| compound | system | theory | remark | result |
|---|---|---|---|---|
| rhombohedral Ti5Al2C3(0001)/corundum-type Mg4Nb2O9(0001) interface | - | r2SCAN+rVV10 with HSE06 band edges | this method failed a lab check: a barrier's change between two metals on one substrate | electron barrier 0.40 eV; hole barrier 4.85 eV |
| interface between Mo5Si3 and Si(111) | - | r2SCAN with HSE06 band edges | this method failed its lab check | electron barrier 0.53 eV; hole barrier 0.59 eV |
| Pnma NiSi(001) on R-3c Ga2O3(01-12) | - | r2SCAN+rVV10 with HSE06 band edges | this method failed a lab check: a barrier's change between two metals on one substrate | electron barrier 0.896 eV; hole barrier 3.74 eV |
| Pm-3m TiRu(110) on F-43m ZnS(110) | - | r2SCAN+rVV10 with HSE06 band edges | this method failed a lab check: a barrier's change between two metals on one substrate | electron barrier 0.806 eV; hole barrier 2.60 eV |
| interface between amorphous Ta2O5 and InGaP2 | - | r2SCAN with hybrid band edges | a learned potential made the glass; this method failed its lab check | electron barrier 1.179 eV; hole barrier 2.759 eV |
| Pt in place of Ti at the interface of TiN(111) on 4H-SiC(0001) | 3.05×10¹⁴ per cm² | HSE06 | the cell has a built-in field; a lone dopant may differ; an idealized interface; the same calculation in r2SCAN failed its lab check on Si and Ge | electron barrier 1.25 eV; hole barrier 1.88 eV |
| monolayer WSi2N4 on Ir(110) | - | r2SCAN+rVV10 with HSE06 band edges | this method failed a lab check: a barrier's change between two contacts, against spectra | electron barrier 0.958 eV; hole barrier 1.736 eV |
| interface between Ti2Pd and SiGe(110) | - | r2SCAN with HSE06 band edges | this method failed its lab check | electron barrier 0.61 eV; hole barrier 0.43 eV |
| substitutional S on the N site at the HfN(111)/GaN(0001) interface | 2.85×10¹⁴ atoms/cm² | HSE06 | the cell has a built-in field; a lone dopant may differ; an idealized interface; the same calculation in r2SCAN failed its lab check on Si and Ge | electron barrier 0.53 eV; hole barrier 2.67 eV |
| Pd(111) on V2O5(001) (shcherbinaite structure) | - | r2SCAN+rVV10 with HSE06 band edges | - | electron barrier 0.55 eV |
| orthorhombic Mo2C(010)/cubic Li2Te(111) interface | - | r2SCAN+rVV10 with HSE06 band edges | this method failed a lab check: a barrier's change between two metals on one substrate | electron barrier 1.30 eV; hole barrier 1.62 eV |
| Pm-3m LaPd3(100) on P3121 Te(10-10) | - | r2SCAN+rVV10 with HSE06 band edges | this method failed a lab check: a barrier's change between two metals on one substrate | electron barrier 0.379 eV; hole barrier 0.0326 eV |